DFT results

- LiCaBi [Pnma], at 300 K: r2SCAN+rVV10 lattice thermal conductivity (a) 3.7 W/(m K), lattice thermal conductivity (b) 3.6 W/(m K), lattice thermal conductivity (c) 2.7 W/(m K)
- Ga5Sc4Ba [No. 123]: r2SCAN volume 21.0 Å³/atom